ZnS2 [Pa-3], on the r2SCAN structure; r²SCAN with independent particles and HSE06's gap, where absorption reaches 1 per μm (remark: by direct transitions alone, 0.65 eV above the indirect gap); calculated optical gap: 3.15 eV [observed: band gap 2.7 eV]